Computed values

In experiments on BP (F-43m) at ambient pressure, the standard entropy is 27 J/(mol K). At the PET-OMAD-S (machine-learned potential) level, wurtzite BP [P6$_{3}$mc, No. 186] (at 4 GPa) shows an entropy at 298.15 K of 21.16 J/(mol K).

According to PBEsol, TiAl3-type NbGa$_{3}$ has an entropy at 298.15 K of 129.12 J/(mol K).